First-principles data

Q: What does DFT (r2SCAN) give for Ba4BiSn3O12 in Im-3m?
A: The electron occupation of the 5p subshell per barium atom is 5.9, the centre of gravity of the occupied Ba 5p states with respect to the Fermi energy is -11.90 eV, the electron occupation of the 6s subshell per bismuth atom is 1.3, the centre of gravity of the occupied Bi 6s states with respect to the Fermi energy is -8.92 eV, the electron occupation of the 6p subshell per bismuth atom is 1.2 and the centre of gravity of the occupied Bi 6p states with respect to the Fermi energy is -5.58 eV.

Task: estimate the hybrid DFT (HSE06) result for an Al dopant on a Ge site in Ge(SeO3)2 in Pa-3, No. 205 (remark: further charges may be stable).
Answer: transition level ε(+1/−1) measured from the VBM 0.75 eV and transition level ε(+1/−1) measured down from the CBM 4.34 eV